Computed values

Ba4AgIn (P4/mmm)
functional: r²SCAN
cell volume: 278.6 Å³
number of formula units Z: 1
volume per atom: 46.43 Å³

ZnGaNO (Pmc2₁, no. 26)
functional: PET-MAD-S 1.6 (machine-learned potential)
cell volume (8 atoms): 93.20 Å³

ZnHg₃Se₄ (Amm2, no. 38)
functional: LDA
cell volume: 418.9 Å³
number of formula units Z: 2

MoPtS₄ (P-6m2, no. 187)
functional: PBE+D3(BJ)
cell volume: 107.4 Å³
number of formula units Z: 1

Ge₅C (Imm2, no. 44)
functional: GFN1-xTB (tight binding)
cell volume: 240.4 Å³
number of atoms in the cell: 12
volume per atom: 20.04 Å³

CrTiN2 (R-3m)
functional: r²SCAN
cell volume (hexagonal axes, 12 atoms): 110.0 Å³

3R-CuFeO₂
functional: r²SCAN
cell volume (hexagonal axes, Z = 3): 135.8 Å³

GaS (P4₂/m, no. 84)
functional: r2SCAN+rVV10
cell volume (Z = 20): 1351 Å³

Ba₅Zn₂(BO₃)₄F₂ (C2/c, no. 15)
functional: r²SCAN
cell volume (100 atoms): 1450 Å³

Ba7CaZr8O24 (Pm-3m)
functional: MACE-MPA-0 (machine-learned potential)
cell volume (40 atoms): 611.7 Å³

Ni₃Ag₃Sn₂ (Pmm2, no. 25)
functional: PET-OMat-S (machine-learned potential)
cell volume (8 atoms): 128.8 Å³

Mo₂Ru₅Co (Amm2, no. 38)
functional: PBE
cell volume (16 atoms): 221.1 Å³

CaMgSb₂ (Pnma, no. 62)
functional: r²SCAN
cell volume: 448.6 Å³
number of formula units Z: 4

Mg₂Zn₆SeS₃Te₄ (Fmm2, no. 42)
functional: SevenNet-l3i5 (machine-learned potential)
cell volume: 1667 Å³
number of formula units Z: 4

NbTaWMo (Cmm2, no. 35)
functional: PET-OMat-S (machine-learned potential)
cell volume: 136.0 Å³
number of atoms in the cell: 8

LaNi₃In₆ (Pmmn, no. 59)
functional: r²SCAN
cell volume: 402.2 Å³
number of formula units Z: 2
volume per atom: 20.11 Å³

Ni₃SiO₅ (R-3, no. 148)
functional: r2SCAN+U
cell volume (hexagonal axes, 54 atoms): 641.5 Å³

NiSO₄ (Cmcm, no. 63)
functional: r2SCAN+U
cell volume (Z = 4): 257.0 Å³
volume per atom: 10.71 Å³

Nb₆IrNi (Pm-3, no. 200)
functional: PBEsol
cell volume (Z = 1): 130.6 Å³

CdIn₂Se₄ (P-42m, no. 111)
functional: r²SCAN
cell volume (7 atoms): 205.2 Å³
volume per atom: 29.32 Å³

2H-GaP
functional: GFN1-xTB (tight binding)
cell volume: 90.19 Å³
number of formula units Z: 2

CsBaTa₂S₆ (P-6, no. 174)
functional: r²SCAN
cell volume: 518.2 Å³
number of formula units Z: 2
volume per atom: 25.91 Å³

ZrTaC2 (Pmm2)
functional: SevenNet-l3i5 (machine-learned potential)
cell volume: 145.3 Å³
number of atoms in the cell: 12
volume per atom: 12.11 Å³

Ba₂BiInS₅ (Cmc2₁, no. 36)
functional: r2SCAN+D4
cell volume (Z = 4): 985.3 Å³
volume per atom: 27.37 Å³